Simulation summary

Formula & Symmetry & Case & Theory & Remark & Result \\
\hline
Ba$_{2}$SrCaTe$_{4}$ & P2/m, No. 10 & at a temperature of 600 K & r2SCAN+rVV10 & - & frequency at 50% cumulative lattice thermal conductivity for 100 nm grains 48 cm-1; frequency at 90% cumulative lattice thermal conductivity for 100 nm grains 87 cm-1 \\
ZnNi$_{2}$O$_{3}$(O$_{2}$) & C2/m, No. 12 & - & r2SCAN+U & - & elastic stiffness constant C$_{44}$ 56.1 GPa; elastic stiffness constant C$_{55}$ 14.5 GPa; elastic stiffness constant C$_{66}$ 14.0 GPa; elastic stiffness constant C$_{15}$ -18.8 GPa; elastic stiffness constant C$_{25}$ -18.2 GPa; elastic stiffness constant C$_{35}$ -29.8 GPa \\
Y2CTe & R-3m & - & r²SCAN & - & elastic shear modulus 59.9 GPa; modulus of elasticity 147 GPa; Poisson's ratio 0.23; volumetric mass density 5.88 g/cm3; hydrostatic bulk modulus 90.8 GPa; universal elastic anisotropy index 0.14 \\
Ag$_{2}$AlGaSe$_{4}$ & I$\bar{4}$, No. 82 & - & r²SCAN & - & m$_{e}$* 0.13 m0 \\
LiYF$_{4}$(112) with a Pt(001) overlayer & - & - & r2SCAN+rVV10 & this method failed a lab check: a work of adhesion's change between two substrates & interfacial cleavage energy 0.53 J m⁻²; metal–substrate work of adhesion W$_{a}$ (not exceeding 2σ_metal) 0.53 J m⁻²; contact angle θ 142 ° \\
LiAmO2 & Pnma & - & r²SCAN & - & Am-projected spin moment magnitude from a calculation with spin-orbit coupling 5.19 μB; total spin moment (SOC included) 5.84 μB per formula unit \\
La$_{3}$V$_{4}$O$_{12}$ & P4$_{2}$/mmc, No. 131 & - & r²SCAN & - & atomic volume 11.9 Å^3/atom \\
Ni3Sb & Pm-3m & (111) surface, 6.4 Å film & MACE-MPA-0 (machine-learned potential) & - & γ$_{surf}$ 1.20 J m⁻² \\
TiPt$_{2}$Zn$_{2}$Ga & Pmc2$_{1}$, No. 26 & - & r²SCAN & - & principal component of the electric field gradient at the titanium site 1.82 ×10²¹ V/m²; asymmetry parameter of the electric field gradient at Ti 0.30; magnitude of the Ti quadrupole coupling constant 10.9 MHz; maximum titanium nuclear quadrupole resonance (NQR) frequency 2.31 MHz; principal component of the electric field gradient at the gallium site 7.25 ×10²¹ V/m²; asymmetry parameter of the electric field gradient at Ga 0.01 \\
La$_{2}$AuGe & Fm$\bar{3}$m, No. 225 & - & WC & doubtful: it includes the strain energy of another functional's geometry & formation energy per atom -0.71 eV atom⁻¹ \\
Hf$_{2}$Rh$_{2}$Al & Immm, No. 71 & - & r²SCAN & - & reflectance (λ = 450 nm) 42 %; reflectance (λ = 550 nm) 45 %; reflectance (λ = 633 nm) 57 %; reflectance (λ = 650 nm) 58 % \\
NaCl-type scandium bismuthide & - & (110) surface plane, ScBi-terminated, with ScBi beneath & r2SCAN+rVV10 & - & work function Φ 4.14 eV \\
Zr$_{3}$CuPtNiAl$_{3}$ & P$\bar{6}$, No. 174 & - & r2SCAN+rVV10 & doubtful: it includes the strain energy of another functional's geometry & formation energy per atom -0.78 eV atom⁻¹ \\
ordered W$_{0.5}$Mo$_{0.5}$O$_{3}$ & Amm2, No. 38 & Sm$_{W}$ center & r2SCAN with HSE06 band edges & - & number of unpaired non-4f electrons (q = 0) 1; number of unpaired non-4f electrons (q = -1) 0.00; number of unpaired non-4f electrons (q = -3) 0.00 \\
CsSb(PO4)2 & P-3 & Ge on Sb's site & r2SCAN with HSE06 band edges & further charges may be stable & zero-phonon line for electron capture in charge state 0 3.12 eV; structural relaxation energy after a defect of charge 0 captures an electron 1.33 eV; average phonon energy for electron capture in charge state 0 84 meV; classical electron capture barrier for charge state 0 0.60 eV; luminescence band maximum for radiative capture of an electron by the defect with charge 0 1.79 eV; free-to-bound emission linewidth at 300 K (electron capture in charge state 0) 0.82 eV \\
SrZr$_{4}$(AsO$_{4}$)$_{6}$ & R$\bar{3}$, No. 148 & As$_{Zr}$ center, Wyckoff position 6c at (0, 0, 0.36) & HSE & - & (+/-) level relative to the valence band maximum 3.14 eV; (+/-) level's depth below the conduction band minimum 3.27 eV \\
CaGeSiO$_{5}$ & C2/c, No. 15 & Va$_{Si}$ center, under the most favorable growth conditions for the defect & r2SCAN with HSE06 band edges & further charges may be stable & defect formation energy at the valence band maximum (q = +3) 1.69 eV; defect formation energy at the valence band maximum (q = +2) 2.12 eV; defect formation energy at the valence band maximum (q = +1) 3.84 eV; defect formation energy at the valence band maximum (q = 0) 6.17 eV; defect formation energy at the valence band maximum (q = -1) 8.50 eV \\
GaAlNP & P3m1, No. 156 & under 3 GPa & GGA-PBEsol & without LO-TO splitting & top zone-centre optical mode 679 cm-1 \\
PrCd$_{2}$ & P6/mmm, No. 191 & neutral Va$_{Pr}$ center, Pr-rich limit & r²SCAN & - & formation energy 2.16 eV \\
Ti$_{4}$BiSb & I4mm, No. 107 & - & r²SCAN & - & density of states at the Fermi energy including spin-orbit interaction 0.53 per eV per atom \\
Na$_{3}$(HSO$_{4}$)(SO$_{4}$) & P2$_{1}$/c, No. 14 & (001) surface plane, O-terminated, with Na (out of NaO), O (out of NaO) and SO beneath, from the bulk band edges & r²SCAN & - & conduction band minimum below the vacuum level 0.55 eV \\
B1 MgO(100)/hexagonal BN(0001) junction & - & - & r2SCAN+rVV10 & - & work of separation (WoS) 0.394 J m⁻²; shortest interfacial contact distance 3.00 angstrom; potential step due to the interface dipole 0.132 eV \\
SrAgVTe3 & P21/m & - & r2SCAN+rVV10 & - & saturation magnetic polarisation J$_{s}$ 0.14 T; spin polarisation at the Fermi level 88 % \\
cubic Laves phase TaBe$_{2}$ & - & - & r²SCAN & - & elastic stiffness constant C$_{11}$ 338 GPa; elastic stiffness constant C$_{12}$ 92.0 GPa; elastic stiffness constant C$_{44}$ 142 GPa \\
β-silicon nitride & - & (Va$_{Si}$–O$_{i}$) defect complex & HSE & v_Si–O_i(0) can rearrange into a lower defect; v_Si–O_i can rearrange into a lower defect & total magnetization for charge state q = 0 2 μB \\
K2NiF4-type Ca2SiO4 & I4/mmm & holes & HSE06 + SOC & - & Seebeck coefficient S at T = 600 K and doping concentration 1e+18 cm⁻³ 728 uV/K; Seebeck coefficient S at T = 600 K and doping concentration 1e+19 cm⁻³ 530 uV/K; Seebeck coefficient S at T = 600 K and doping concentration 1e+20 cm⁻³ 334 uV/K; Seebeck coefficient S at T = 600 K and doping concentration 1e+21 cm⁻³ 153 uV/K \\
MgCd$_{2}$ZnSe$_{4}$ & I$\bar{4}$, No. 82 & holes & HSE06 + SOC & - & Seebeck coefficient S at T = 600 K and doping concentration 1e+18 cm⁻³ 626 uV/K; Seebeck coefficient S at T = 600 K and doping concentration 1e+19 cm⁻³ 429 uV/K; Seebeck coefficient S at T = 600 K and doping concentration 1e+20 cm⁻³ 239 uV/K; Seebeck coefficient S at T = 600 K and doping concentration 1e+21 cm⁻³ 97 uV/K \\
TiRuSi & Ima2, No. 46 & (101) surface plane, RuSi-terminated, with TiRu beneath and, on the other side, TiSi$_{2}$-terminated, with Ti beneath & r²SCAN & - & γ$_{avg}$ 2.22 J m⁻²; average isotropic surface stress (positive = tensile) 1.7 N/m \\
Sr$_{2}$MgAu$_{2}$ & C2/m, No. 12 & - & r²SCAN & - & fraction of daylight transmitted by a 10-nm-thick film 42 %; energy width ΔE of the hyperbolic window 0.00 eV; mean imaginary dielectric constant ε₂ due to interband transitions at wavelengths of 800 to 2500 nm 36 \\
RbMnP & P4/nmm & at 300 K & r2SCAN+rVV10 & - & median group speed of heat-carrying modes in the direction of best heat conduction 1.8 km s⁻¹; τ$_{median}$ of heat carriers along the axis of largest κ 21 ps \\
In$_{3}$Au gate electrode on amorphous HfO$_{2}$ & - & - & r²SCAN & a learned potential made the glass & workfunction of the detached gate metal 3.96 eV; W$_{sep}$ (unrelaxed) 0.572 J m⁻² \\
In$_{4}$GaP$_{2}$Sb$_{3}$ & R3m, No. 160 & +2% (0001) biaxial strain & r²SCAN & - & lowest q = 0 optical phonon frequency ν$_{opt}$ (minus sign if imaginary) 29.20 cm-1 \\